{"compound": "manganese germanide (MnGe2)", "space_group": "#140", "system": "Zn incorporated on the Mn sublattice (ZnMn), 1 in 8", "method": "DFT (PBEsol)", "substitution energy [eV]": 0.80}
{"compound": "vanadium selenide (VSe4)", "space_group": "#15", "system": "at 600 K", "method": "r²SCAN+rVV10", "lattice thermal conductivity [W/(m K)]": 1.6, "isotopically pure lattice thermal conductivity [W/(m K)]": 1.6, "lattice thermal conductivity in 100 nm grains [W/(m K)]": 1.3, "lattice thermal diffusivity [mm²/s]": 0.96, "isochoric heat capacity [MJ/(m³ K)]": 1.66, "heat capacity weighted anharmonic linewidth percent of frequency": 4.8}